crystal; symmetry; system; theory; result
triclinic CuO4W; P-1, triclinic; -; DFT (r2SCAN); magnetic moment per atom 0.00 μ_B/atom
BaSe; Pm-3m, cubic; evaluated at temperature T = 300 K; r²SCAN+rVV10; "frequency at 50% cumulative lattice thermal conductivity for 100 nm grains 53 cm-1; frequency at 90% cumulative lattice thermal conductivity for 100 nm grains 103 cm-1"
BaO9V4; P2/c, monoclinic; -; r²SCAN+U; constant-volume specific heat (Cv, 298 K) 0.533 J/g·K
AlCa2MoO5; Cc, monoclinic; -; r²SCAN+U shifted to the HSE06 gap; "RI (long-wavelength limit) 1.97; electronic dielectric constant 3.88; real refractive index (589 nm) 2.03; long-wavelength birefringence 0.080; birefringence Δn at 589 nm 0.102; direct absorption edge (α = 1 μm⁻¹) 3.33 eV"
BrF2Rb; R-3m, rhombohedral; -; PBEsol+D3(BJ); "lowest q = 0 optical phonon frequency ν_opt (minus sign if imaginary) 71.71 cm-1; mean electronic dielectric constant ε_∞ 2.229; zero-frequency electronic refractive index (directional average) 1.493; refractive index difference n_e − n_o 0.204"
PdAuZn4; C2/m; -; DFT (r2SCAN); formation energy from the elements -0.30 eV atom⁻¹
Se3SnTh; P21/m, monoclinic; -; hybrid DFT (HSE06); V/N 28.3 Å³ per atom
Fm-3m TbTe(100) on P42/nmc ZrO2(101); -; -; r²SCAN+rVV10; "shortest nearest-neighbor distance across the interface 2.18 Å; interfacial dipole shift -0.07 eV"
Cs3Ag2I7; I4/mmm; -; r²SCAN+rVV10; B_0 20 GPa
CrErO6Te; P-31c, trigonal; evaluated at temperature T = 300 K; r²SCAN+U; "lattice thermal conductivity 13 W m⁻¹ K⁻¹; lattice contribution to thermal conductivity in the isotopically pure limit 13 W m⁻¹ K⁻¹; lattice thermal conductivity at a grain size of 100 nm 7.5 W m⁻¹ K⁻¹; lattice thermal diffusivity α_L 5.0 mm²/s; heat capacity at constant volume (C_v) 2.50 MJ/(m³ K); specific-heat-weighted anharmonic phonon linewidth in percent of frequency 0.75"
Ag2Au3Zn; P4/mmm; -; PET-OMat-S (machine-learned potential); B_0 111 GPa
interface of InGaAs (In content 18.75%) with AlGaAs (Al content 25%) on a (001) In0.1875Ga0.8125As substrate; -; -; HSE06 + SOC; "ΔE_c (Al0.25Ga0.75As relative to In0.1875Ga0.8125As) 0.348 eV; ΔE_v (In0.1875Ga0.8125As relative to Al0.25Ga0.75As) 0.101 eV; calculated band gap of In0.1875Ga0.8125As 0.981 eV; calculated band gap of Al0.25Ga0.75As 1.430 eV"